First-principles data

| crystal | functional | result |
|---|---|---|
| SiO2(001) (P4_12_12) deposited on cubic Sc2O3(100), fit 2 | r²SCAN+rVV10 | closest atomic contact across the interface 1.62 Å |
| orthorhombic Pd2B(110) deposited on hexagonal In2Se3(10-10) | r²SCAN+rVV10 | closest atomic contact across the interface 2.57 Å; interface dipole Δ -0.799 eV |
| orthorhombic AuSn4(110) deposited on rhombohedral KPrTe2(10-14) | r²SCAN+rVV10 | closest atomic contact across the interface 2.88 Å; interface dipole Δ 0.696 eV |
| tetragonal NbP(001) deposited on cubic ZrC(100), fit 2 | r²SCAN+rVV10 | closest atomic contact across the interface 2.25 Å |
| I-42d CaGeN2(001) on Fd-3m Ge(100) | r²SCAN+rVV10 | closest atomic contact across the interface 1.84 Å |
| hexagonal LaZn5(11-21) deposited on cubic LaP(100) | r²SCAN+rVV10 | closest atomic contact across the interface 2.40 Å; interface dipole Δ 0.42 eV |
| Pm-3m NbIr3(110) on P-4m2 InGaSb2(100) [zincblende (110)] | r²SCAN+rVV10 | closest atomic contact across the interface 2.46 Å; interface dipole Δ -0.15 eV |
| cubic Ni3Ge(110) deposited on trigonal CaZn2P2(0001) | r²SCAN+rVV10 | closest atomic contact across the interface 2.23 Å; interface dipole Δ 0.17 eV |
| Pm-3m YPt3(111) on I-42d SiO2(101) | r²SCAN+rVV10 | closest atomic contact across the interface 2.14 Å; interface dipole Δ -0.919 eV |
| TaN(10-11) (P-6m2) deposited on trigonal Ag2BaS2(0001) | r²SCAN+rVV10 | closest atomic contact across the interface 2.58 Å; interface dipole Δ 0.93 eV |
| orthorhombic HfSi(001) deposited on triclinic CaGe2O5(100) | r²SCAN+rVV10 | closest atomic contact across the interface 2.15 Å; interface dipole Δ -2.45 eV |
| P63/mmc Tb(10-10) on P-4m2 Ga2AsP(001) [zincblende (100)] | r²SCAN+rVV10 | closest atomic contact across the interface 2.76 Å; interface dipole Δ -0.719 eV |